At the r2SCAN+U level, CoRh2GeO6 [R3] shows a site moments (Co) of 2.56 μB.

At the r2SCAN+U+rVV10 and HSE06 level, manganese(IV) sulfate (Mn(SO₄)₂) [C2/m] shows a highest polar longitudinal frequency of 1377 cm-1.

At the r2SCAN with HSE06 band edges level, interstitial H in Ga2AlN3 [Imm2] shows a transition level above valence band (+1/-1) of 2.79 eV and a transition level below conduction band (+1/-1) of 0.98 eV.

At the DD-RSH-CAM level, Fe at an interstitial site (Feᵢ) in 4H-silicon carbide (remark: further charges may be stable) shows a transition level above valence band (+1/-1) of 3.18 eV and a transition level below conduction band (+1/-1) of 0.18 eV.

According to N12, FeTi₂Te₄ [C2/m] has a formation energy of -0.58 eV/atom.

At the r²SCAN level, Ba₂LaNbO₆ [R3̄] shows a field gradient Vzz (Ba) of 5.96 ×10²¹ V/m², a field gradient's asymmetry (Ba) of 0.00, a quadrupole coupling size (Ba) of 34.0 MHz, a highest NQR line (Ba) of 17.0 MHz, a field gradient Vzz (La) of 7.27 ×10²¹ V/m² and a field gradient's asymmetry (La) of 0.00.

According to r2SCAN+rVV10 and r2SCAN, HgCdTe₂ [Cm] has an elastic constant (C44) of 11.5 GPa, an elastic constant (C55) of 16.2 GPa, an elastic constant (C66) of 10.9 GPa, an elastic constant (C15) of 6.5 GPa, an elastic constant (C25) of -3.1 GPa and an elastic constant (C35) of -1.1 GPa.

According to r²SCAN, Ti₃Ir₄In [P4/mmm] has a formation energy of -0.80 eV/atom.

At the r²SCAN level, the ZrCoIrIn (1 1 1) surface [F4̄3m] (terminated by a half-occupied layer of Co, with In beneath and, on the other side, terminated by a half-occupied layer of Co, with Zr beneath) shows a mean surface energy of 1.99 J/m² and a mean tensile surface stress averaged over directions of 2.1 N/m.

According to HSE, TlTbSe2 [R-3m] (remark: 4f levels left out) has a calculated band gap of 1.72 eV.

At the r²SCAN level, Mn₄CrS₈ [R3̄m] shows an electrons per atom (filled shells, Mn 3d) of 5.2, a band centre from the Fermi level (filled shells, Mn 3d) of -3.98 eV, an electrons per atom (filled shells, Cr 3d) of 4.7, a band centre from the Fermi level (filled shells, Cr 3d) of -3.07 eV, an electrons per atom (filled shells, S 3p) of 4.7 and a band centre from the Fermi level (filled shells, S 3p) of -3.81 eV.

According to r2SCAN+rVV10, the RuAl(110)–Mo₂N(100) (anti-anatase structure) interface has a spacing of 2.26 Å.

According to GGA-PBEsol, Sr₃TaN₃ [Cmcm] has a lowest optical phonon at the zone centre (negative if imaginary) of 23.56 cm⁻¹.

According to r2SCAN+rVV10 with HSE06 band edges, ZrSi₂(010) deposited on Si₂CN₄(100) (remark: this method failed a lab check: a barrier's change between two metals on one substrate) has an electron barrier of 2.76 eV and a hole barrier of 3.01 eV.

At the r2SCAN+U shifted to the HSE06 gap level, CrVO4-type ferric vanadate shows an onset of direct absorption at 1 per μm of 3.57 eV, a calculated onset above band gap of 0.21 eV, an onset of direct absorption at 10 per μm of 3.73 eV, a direct absorption at 589 nm of 0.00 per μm and an efficiency of an ideal solar cell 0.5 μm thick by direct absorption of 1.0 %.

At the MACE-MPA-0 (machine-learned potential) level, SrPtMnGe₂ [I4̄m2] shows a lowest optical phonon at the zone centre (negative if imaginary) of 65.68 cm⁻¹.

At the r²SCAN level, Er₁₂Re₅C₁₅ [P6̄2m] shows a nearest neighbours (C–C) of 1.35 Å, a nearest neighbours (Re–C) of 1.89 Å and a nearest neighbours (Er–C) of 2.33 Å.

According to r²SCAN, the C-Zn pair (C_{N}–Zn_{Ga}) in wurtzite gallium nitride has a binding energy (positive if they attract) (C_N(0) + Zn_Ga(-1) → C_N–Zn_Ga(-1)) of 0.40 eV and a binding energy (positive if they attract) (C_N(-1) + Zn_Ga(-1) → C_N–Zn_Ga(-2)) of -0.83 eV.

According to r2SCAN+U, ZnNi2O4 [I41/a] (at 300 K) has a frequency below which heat is carried (50%) of 74 cm-1 and a frequency below which heat is carried (90%) of 206 cm-1.

According to r²SCAN, BaMg₂Sb₂O₈ [R3̄] (on the lattice of BaMg2As2O8) has a calculated smallest direct gap of 2.989 eV.

At the r²SCAN level, CsCdTlCl₆ [P312] (+1.5% biaxial strain in the (0001) plane) shows a static dielectric constant of 6.8.

At the r²SCAN level, the quadruple perovskite LaCu₃Fe₄O₁₂ (3 1 0) surface shows a surface energy of 1.32 J/m2.

According to r2SCAN+U, Ba₄GdMn₃O₁₂ [R3̄m] has a states at the Fermi level per eV per atom of its element (Ba 5d) of 0.047, a states at the Fermi level per eV per atom of its element (Gd 5d) of 0.038, a states at the Fermi level per eV per atom of its element (Gd 4f) of 0.29, a states at the Fermi level per eV per atom of its element (Mn 3d) of 0.44 and a states at the Fermi level per eV per atom of its element (O 2p) of 0.62.

At the r2SCAN+U shifted to the HSE06 gap level, RbKCoO₃ [P2₁/m] shows a refractive index at long wavelengths of 2.03, an electronic permittivity of 4.12, a refractive index at 589 nm of 2.23, a birefringence at long wavelengths of 0.258, a birefringence at 589 nm of 0.413 and an onset of direct absorption at 1 per μm of 2.58 eV.

At the r²SCAN level, Pd₃Pt₄Al₂ [C2/m] shows an electrons per atom (filled shells, Pd 4d) of 9.3, a band centre from the Fermi level (filled shells, Pd 4d) of -2.99 eV, an electrons per atom (filled shells, Pt 5d) of 9.0, a band centre from the Fermi level (filled shells, Pt 5d) of -3.38 eV, an electrons per atom (filled shells, Al 3p) of 2.1 and a band centre from the Fermi level (filled shells, Al 3p) of -4.41 eV.

According to r²SCAN, Bi2MgO6 [P42/mnm] has a specific heat at 300 K of 0.328 J/(g K).

According to HSE, the Al-In pair (Al_{Zn}–In_{Zn}) in sphalerite zinc selenide has a transition level above valence band (+2/0) of 2.19 eV and a transition level below conduction band (+2/0) of 0.23 eV.

According to r²SCAN, the La₃Nb₈O₂₄ (1 0 0) surface [C2/m] (terminated by 2 O, with Nb₂O₂ beneath) has a work function of 5.22 eV.

At the r2SCAN+rVV10 level, amorphous As-Se-Ge (33 at.% Se and 21 at.% Ge, balance As) (remark: a learned potential made the glass) shows a harmonic heat capacity (500 K) of 0.322 J/(g K) and a harmonic heat capacity (600 K) of 0.324 J/(g K).

According to r2SCAN+rVV10, a NaBr(110)/AlInAs₂(100) [zincblende (110)] junction, lattice match 2 has a work of separation of 0.748 J/m², a shortest distance across of 2.59 Å and an interface dipole of -1.71 eV.

According to r2SCAN+rVV10, a Zr₃Ge(110)/GdScO₃(100) junction has a shortest distance across of 2.06 Å and an interface dipole of 1.32 eV.

At the GGA-PBEsol level, Ga₂AlAs₃ [I4̄m2] (at 1.5 GPa) shows a lowest optical phonon at the zone centre (negative if imaginary) of 69.64 cm⁻¹, a mean lattice thermal conductivity at 300 K of 31.24 W/(m K), a lattice thermal conductivity across the c axis at 300 K of 33.73 W/(m K) and a mean lattice thermal conductivity at 300 K with a single isotope of each element of 31.66 W/(m K).